Simulation summary

Zr6Al2GaC3 in No. 12 by PET-OMAD-S (machine-learned potential) -> shear modulus (Hill average) 74.21 GPa, Young's modulus (Hill average) 182.9 GPa, highest zone-centre vibration of the computed cell 598.3 cm⁻¹, energy of mixing from Zr2GaC and Zr2AlC in the R-3m structure 4.610 meV/atom, Poisson's ratio (Hill average) 0.232, longitudinal speed of sound in a polycrystal 6.035 km/s
ScCuOSe in No. 129 by PET-OMat-S (machine-learned potential) -> shear modulus (Hill average) 30.39 GPa, Young's modulus (Hill average) 81.64 GPa, elastic constant C11 176.2 GPa, elastic constant C12 57.36 GPa, elastic constant C13 52.26 GPa, elastic constant C33 118.9 GPa